{"compound": "monoclinic Be3ZnPo2Te2", "space_group": "Pm", "method": "r²SCAN+rVV10", "unit cell volume [Å³]": 200.2, "number of atoms in the cell": 8}
{"compound": "orthorhombic Na2LiNb3Rh3In3", "space_group": "Imm2", "method": "DFT-PBEsol", "unit cell volume [Å³]": 391.3, "number of atoms in the cell": 24}
{"compound": "MgZnS2", "space_group": "P-4m2", "method": "DFT (r2SCAN)", "unit cell volume [Å³]": 84.40, "number of formula units Z": 1}
{"compound": "rhombohedral magnesium palladium gold antimonide (Mg2Pd4AuSb)", "space_group": "R-3m", "method": "DFT (r2SCAN)", "unit cell volume (hexagonal axes, 24 atoms) [Å³]": 394.6}
{"compound": "orthorhombic LiPb2SbS4", "space_group": "Imma", "method": "DFT (r2SCAN)", "unit cell volume (32 atoms) [Å³]": 747.8}
{"compound": "Ta3B2Al", "space_group": "C2/m", "method": "DFT (LDA)", "unit cell volume [Å³]": 165.5, "number of atoms in the cell": 12}
{"compound": "K2SO4", "space_group": "P63mc", "method": "DFT (r2SCAN)", "unit cell volume (Z = 2) [Å³]": 234.9}
{"compound": "tetragonal barium cobalt oxide (Ba3CoO5)", "space_group": "P4/ncc", "method": "DFT (r2SCAN)", "unit cell volume [Å³]": 620.3, "number of atoms in the cell": 36}
{"compound": "trigonal ordered Ba0.5Sr0.5AuP", "space_group": "P-3m1", "method": "PET-OMAD-S (machine-learned potential)", "unit cell volume [Å³]": 141.8, "number of atoms in the cell": 6, "volume per atom [Å³]": 23.64}
{"compound": "SnGe2O6", "space_group": "P-31m", "method": "rigid-ion Morse (force field)", "unit cell volume (Z = 1) [Å³]": 92.37, "volume per atom [Å³]": 10.26}
{"compound": "In2PO5", "space_group": "P-1", "method": "DFT-PBE", "unit cell volume [Å³]": 210.1, "number of atoms in the cell": 16, "volume per atom [Å³]": 13.13}
{"compound": "tetragonal Zr-Nb-Al compound ZrNb2Al", "space_group": "P4/mmm", "method": "DFT (r2SCAN)", "unit cell volume [Å³]": 74.48, "number of formula units Z": 1, "volume per atom [Å³]": 18.62}
{"compound": "hexagonal Ta2CN", "space_group": "P-6m2", "method": "BLYP", "unit cell volume (Z = 1) [Å³]": 46.46}
{"compound": "orthorhombic Ta-W compound TaW5", "space_group": "Cmmm", "method": "DFT (LDA)", "unit cell volume [Å³]": 187.9, "number of formula units Z": 2, "volume per atom [Å³]": 15.66}
{"compound": "YTa2NbO6", "space_group": "Ama2", "method": "DFT (r2SCAN)", "unit cell volume (40 atoms) [Å³]": 508.8}
{"compound": "Ca2Mn2AsBr5", "space_group": "P-3m1", "method": "r²SCAN+U+rVV10", "unit cell volume (20 atoms) [Å³]": 593.2}
{"compound": "tetragonal Au2CdSiSe4", "space_group": "I-42m", "method": "DFT-PBEsol", "unit cell volume (Z = 2) [Å³]": 396.4, "volume per atom [Å³]": 24.78}
{"compound": "monoclinic palladium vanadium oxide (PdV2O6)", "space_group": "C2/m", "method": "DFT-PBEsol", "unit cell volume (18 atoms) [Å³]": 267.9}
{"compound": "PtRuGeSi", "space_group": "Pmn21", "method": "DFT-PBE", "unit cell volume (8 atoms) [Å³]": 120.8}
{"compound": "tetragonal Mn-Os-Al compound MnOsAl", "space_group": "P4/nmm", "method": "DFT (r2SCAN)", "unit cell volume [Å³]": 75.15, "number of formula units Z": 2}
{"compound": "orthorhombic magnesium niobium nitride (Mg2NbN3)", "space_group": "Cmce", "method": "DFT-PBEsol", "unit cell volume [Å³]": 595.9, "number of formula units Z": 8}
{"compound": "CSi3", "space_group": "C2/m", "method": "DFT-PBEsol", "unit cell volume (Z = 4) [Å³]": 247.3}
{"compound": "tetragonal LaCu2PS2", "space_group": "I4/mmm", "method": "DFT-PBEsol", "unit cell volume (12 atoms) [Å³]": 262.4, "volume per atom [Å³]": 21.87}
{"compound": "hexagonal ordered Hf0.5Zr0.5Ni3", "space_group": "P-6m2", "method": "DFT-PBEsol", "unit cell volume (8 atoms) [Å³]": 100.0}